First-principles data

With DFT-r2SCAN, we obtain for Ni$_2$MnFe (C2) (remark: another spin order may be lower) a net moment m per formula unit of 8.14 μ_B.
Calculations on ReNi23Si8 (P4/mmm) with DFT-r2SCAN yield a net moment m per formula unit of 3.86 μ_B.
With DFT-r2SCAN, we obtain for orthorhombic TaNi$_3$ a net moment m per formula unit of 0.00 μ_B.
Calculations on KTaBr$_3$Cl$_3$ (R3m) with HSEsol yield a net moment m per formula unit of 0.00 μ_B.
With DFT-r2SCAN, we obtain for Zr$_2$Zn$_2$Sn (P$\bar{6}$2m) a net moment m per formula unit of 0.00 μ_B.
Calculations on Y$_3$Se$_4$ (C2/m) with r²SCAN+rVV10 yield a net moment m per formula unit of 0.00 μ_B.
With DFT-PBE, we obtain for IrCo$_3$ (R$\bar{3}$m) (remark: other calculations of this phase find no net moment) a net moment m per formula unit of 5.36 μ_B.
With DFT-r2SCAN, we obtain for Zr$_3$BeB$_5$ (Amm2) a net moment m per formula unit of 0.00 μ_B.
Calculations on MgPu$_2$O$_8$ (C2/m) with DFT-r2SCAN yield a net moment m per formula unit of 0.00 μ_B.
Calculations on Cu$_5$FeGa$_4$Rh$_2$O$_{13}$ (P$\bar{6}$m2) with r²SCAN+U (remark: the magnetic order is undecided) yield a net moment m per formula unit of 0.00 μ_B.
With rev-vdW-DF2, we obtain for TcNiPdSe$_6$ (P312) (remark: doubtful: a missing or small moment may come from starting with too little spin, or none) a net moment m per formula unit of 0.00 μ_B.
Calculations on Cu$_3$O$_4$ (Fm$\bar{3}$m) with DFT-r2SCAN yield a net moment m per formula unit of 1.00 μ_B.
Calculations on Pb3BiF9 (Pm-3m) with DFT-r2SCAN yield a net moment m per formula unit of 0.00 μ_B.
Calculations on Ba2SrRhSe6 (Fm-3m) with TM (remark: another spin order may be lower) yield a net moment m per formula unit of 1.57 μ_B.
With DFT-r2SCAN, we obtain for Sm$_2$Ir$_2$O$_7$ pyrochlore (remark: 4f moments left out; the magnetic order is undecided) a net moment m per formula unit of 2.00 μ_B.
With DFT-PBE, we obtain for rubidium auride (I4$_1$md) a net moment m per formula unit of 0.00 μ_B.
With DFT-r2SCAN, we obtain for CaCd(SeO$_3$)$_2$ (P2$_1$/c) a net moment m per formula unit of 0.00 μ_B.
Calculations on SrSc$_5$In$_3$ (P6$_3$/mcm) with DFT-r2SCAN yield a net moment m per formula unit of 1.8 μ_B.
Calculations on rock-salt silver(I) chloride (Fm$\bar{3}$m) with r²SCAN+rVV10 yield a net moment m per formula unit of 0.00 μ_B.
Calculations on SrTi2Ta4N10 (Cm) with DFT-r2SCAN yield a net moment m per formula unit of 0.00 μ_B.
Calculations on Na$_5$Pb$_2$Cl$_{13}$ (P$\bar{1}$) with r²SCAN+rVV10 yield a net moment m per formula unit of 0.00 μ_B.
With BLYP, we obtain for Cu2Sb-type manganese aluminum germanide a net moment m per formula unit of 1.77 μ_B.
With DFT-r2SCAN, we obtain for Cs$_3$MnBr$_5$ (I4/mcm) a net moment m per formula unit of 5.00 μ_B.
With optB86b-vdW, we obtain for La4310 (Cmce) (remark: in its own antiferromagnetic order) a net moment m per formula unit of 0.00 μ_B.
With DFT-r2SCAN, we obtain for cubic magnesium hexafluorozirconate a net moment m per formula unit of 0.00 μ_B.
Calculations on MoCu$_6$ (P$\bar{1}$) with DFT-r2SCAN yield a net moment m per formula unit of 0.00 μ_B.
With DFT-r2SCAN, we obtain for CoZnGe (P4/nmm) a net moment m per formula unit of 0.00 μ_B.
With r²SCAN+rVV10, we obtain for Bi$_2$InS$_4$Cl (C2/m) a net moment m per formula unit of 0.00 μ_B.
Calculations on Cr$_2$CN (P4/mmm) with DFT-PBE yield a net moment m per formula unit of 0.00 μ_B.
With DFT-r2SCAN, we obtain for GdBi$_2$O$_4$I (P4/mmm) a net moment m per formula unit of 0.00 μ_B.
Calculations on RbLiRhF$_6$ (P312) with DFT-r2SCAN yield a net moment m per formula unit of 1.00 μ_B.
With rev-vdW-DF2, we obtain for H$_3$Cl$_3$O$_2$ (Cm) a net moment m per formula unit of 0.00 μ_B.